{"compound": "Cu[B(OH)4]Cl", "space_group": "P4/n", "method": "r2SCAN+U", "electric field gradient (EFG) Vzz at copper nuclei [×10²¹ V/m²]": -18.2, "ηQ(Cu)": 0.00, "magnitude of the Cu quadrupole coupling constant [MHz]": 96.6, "position of the highest-frequency peak in the copper NQR spectrum [MHz]": 48.3, "electric field gradient (EFG) Vzz at hydrogen nuclei [×10²¹ V/m²]": 3.73, "ηQ(H)": 0.12}
{"compound": "Mo4WTa", "space_group": "No. 65", "method": "r²SCAN", "K0 [GPa]": 271}
{"compound": "Cu2ScMg", "space_group": "No. 225", "system": "-1% equibiaxial strain in (111)", "method": "HSE", "minimum optical phonon frequency ω_min at the Γ point (imaginary modes negative) [1/cm]": 89.31}
{"compound": "Mg3SbN", "space_group": "Pm-3m", "method": "r2SCANh", "magnetic moment per atom [Bohr magnetons per atom]": 0.00}